| Crystal | Theory | Remark | Cahill–Pohl κ_min at room temperature [W m⁻¹ K⁻¹] | Cahill–Pohl κ_min in the high-temperature limit [W m⁻¹ K⁻¹] | Longitudinal speed of sound [km/s] | Shear wave speed [km/s] |
|---|---|---|---|---|---|---|
| amorphous Zr53Hf47 oxide | r²SCAN+rVV10 | a learned potential made the glass | 0.96 | 1.1 | 5.14 | 2.64 |
| amorphous Al56Lu33Si11 oxynitride with 50% N | r²SCAN+rVV10 | a learned potential made the glass | 1.1 | 1.3 | 6.06 | 3.32 |
| amorphous Si₆₅H₃₅ (density 1.953 g/cm³) | r²SCAN+rVV10 | a learned potential made the glass; the alloy has partly unmixed | 1.0 | 1.2 | 6.37 | 3.60 |
| amorphous Hf₀.₆Al₀.₄O₀.₇₂N₀.₇₂ | r²SCAN+rVV10 | a learned potential made the glass | 1.0 | 1.2 | 5.45 | 2.92 |
| amorphous Ge₃₂Se₂₅Te₂₄S₁₉ | r²SCAN+rVV10 | a learned potential made the glass; its conductivities tend to be high | 0.27 | 0.27 | 2.30 | 1.28 |
| amorphous 87HfO₂–13Al₂O₃ (mol%) | r²SCAN+rVV10 | a learned potential made the glass | 0.97 | 1.1 | 4.91 | 2.66 |
| amorphous Ge50Si50 oxide | r²SCAN+rVV10 | a learned potential made the glass | 0.84 | 0.91 | 4.63 | 2.81 |
| amorphous Si93Ba7 oxynitride with 40% N | r²SCAN+rVV10 | a learned potential made the glass | 1.2 | 1.5 | 6.97 | 4.02 |